## BS (P3̄m1), carriers: electrons
a thermal average over PBEsol's bands (fitted to HSE06's) results
n-type conductivity effective mass from HSE06 bands: 0.437 mₑ